Calculated properties

When cerium rhodium platinum silicide (Ce2RhPt4Si3) (Ibam) is calculated with DFT (r2SCAN), the volume of the unit cell (40 atoms) is 720.8 Å³. When cubic double perovskite Cs2BiCuBr6 is calculated with r2SCAN+rVV10, the volume of the unit cell (Z = 4) is 1314 Å³. We ran DFT (r2SCAN) on BiCuF6 (P21/c) and found that its volume of the unit cell is 243.2 Å³ and its number of formula units Z is 2. We ran DFT (r2SCAN) on uranium hafnium phosphide (U4Hf5P10) (C2/m) and found that its volume of the unit cell is 790.4 Å³, its number of formula units Z is 2 and its volume per atom is 20.80 Å³. We ran DFT (LDA) on Nowotny–Juza LiZnN and found that its volume of the unit cell is 110.4 Å³ and its number of formula units Z is 4. We ran r2SCAN+rVV10 on cesium sodium cerium sulfide (CsNaCeS3) (P2_1/m) and found that its volume of the unit cell (12 atoms) is 361.6 Å³. When NbMoS2Se2 (P3m1) is calculated with PBE+D3(BJ), the volume of the unit cell (Z = 1) is 114.5 Å³. When strontium indium niobium oxide (Sr2InNbO6) (Fm-3m) is calculated with r2SCANh, the volume of the unit cell (40 atoms) is 541.6 Å³. We ran hybrid DFT (HSE06) on Zn2TeSe (I-42d) and found that its volume of the unit cell is 415.2 Å³, its number of atoms in the cell is 16 and its volume per atom is 25.95 Å³. When copper rhenium bromide (Cu2ReBr6) (R-3) is calculated with rev-vdW-DF2, the volume of the unit cell (hexagonal axes, Z = 3) is 686.0 Å³. We ran DFT (r2SCAN) on intermetallic NiCu5Be2 (P4/mmm) and found that its volume of the unit cell is 82.32 Å³ and its number of formula units Z is 1. When Al4SbN3 (P21) is calculated with hybrid DFT (HSE06), the volume of the unit cell is 228.0 Å³ and the number of atoms in the cell is 16. When Li2In5As3Te4 (Cmc21) is calculated with r2SCAN+rVV10, the volume of the unit cell (56 atoms) is 1708 Å³. When Hg2SSe (P3m1) is calculated with Stillinger-Weber (force field), the volume of the unit cell is 106.3 Å³ and the number of formula units Z is 1. When intermetallic W2Mo3Ni (Cm) is calculated with DFT (r2SCAN), the volume of the unit cell is 181.4 Å³ and the number of atoms in the cell is 12. We ran PBE+D3 on Ba3MgTa2O9 (P-3m1) and found that its volume of the unit cell is 205.8 Å³ and its number of atoms in the cell is 15. We ran DFT (PBE) on intermetallic TbCo2Sn2 (P4/nmm) and found that its volume of the unit cell (10 atoms) is 193.0 Å³. When CuPt-ordered GaAlAs2 is calculated with GFN1-xTB (tight binding), the volume of the unit cell (hexagonal axes) is 273.8 Å³ and the number of formula units Z is 3. When InGaTe2 (R-3m) is calculated with DFT (PBEsol), the volume of the unit cell (hexagonal axes) is 321.7 Å³, the number of formula units Z is 3 and the volume per atom is 26.81 Å³. When rock-salt MgS (Fm-3m) is calculated with PET-OMAD-S (machine-learned potential), the volume of the unit cell (8 atoms) is 138.8 Å³. When intermetallic WNi8 (I4/mmm) is calculated with hybrid DFT (HSE06), the volume of the unit cell is 196.5 Å³ and the number of formula units Z is 2. We ran DFT (LDA) on potassium hafnium telluride (KHfTe2) (R3m) and found that its volume of the unit cell (hexagonal axes) is 343.4 Å³ and its number of formula units Z is 3. We ran DFT (r2SCAN) on La6CoIn2N (P-1) and found that its volume of the unit cell (Z = 1) is 292.9 Å³ and its volume per atom is 29.29 Å³. We ran DFT (PBEsol) on intermetallic Zn7Cu (Fmmm) and found that its volume of the unit cell (Z = 4) is 434.8 Å³. We ran DFT (PBEsol) on cubic perovskite KCdF3 and found that its volume of the unit cell (5 atoms) is 85.01 Å³. When cobalt silicide (CoSi) (P2_1/c) is calculated with DFT (PBEsol), the volume of the unit cell is 84.52 Å³ and the number of atoms in the cell is 8. When Pb2ZrTiO6 (P4mm) is calculated with LDA+U (remark: doubtful: it relaxed to a cell whose proportions differ from the given one's by over 8%), the volume of the unit cell (10 atoms) is 131.0 Å³. When SnSi3C (Imm2) is calculated with PET-MAD-S 1.6 (machine-learned potential), the volume of the unit cell (Z = 4) is 365.1 Å³. When tantalum vanadium carbide (TaVC2) (R-3m) is calculated with PET-OMat-S (machine-learned potential), the volume of the unit cell (hexagonal axes) is 122.3 Å³, the number of formula units Z is 3 and the volume per atom is 10.19 Å³. When lithium vanadium chromium fluoride (Li6VCr2F18) (P-3m1) is calculated with PBE+U, the volume of the unit cell (27 atoms) is 295.1 Å³. We ran r2SCAN+rVV10 on mercury beryllium fluoride (Hg2BeF6) (C2/c) and found that its volume of the unit cell is 428.8 Å³ and its number of atoms in the cell is 36. We ran DFT (r2SCAN) on intermetallic MnCoGa (I4mm) and found that its volume of the unit cell is 76.80 Å³, its number of formula units Z is 2 and its volume per atom is 12.80 Å³.